crystal	symmetry	functional	result
Mo3VNb	Cmcm	r²SCAN	main component V_zz of the EFG tensor at Nb -1.57 ×10²¹ V/m²; EFG asymmetry parameter η at the Nb site 0.68; magnitude of the Nb quadrupole coupling constant 12.1 MHz; position of the highest-frequency peak in the niobium NQR spectrum 1.94 MHz; main component V_zz of the EFG tensor at V -0.78 ×10²¹ V/m²; EFG asymmetry parameter η at the V site 0.14
Ge4Se3S	P-1	r²SCAN+rVV10	main component V_zz of the EFG tensor at S -6.67 ×10²¹ V/m²; EFG asymmetry parameter η at the S site 0.02; magnitude of the S quadrupole coupling constant 11.2 MHz; position of the highest-frequency peak in the sulfur NQR spectrum 5.60 MHz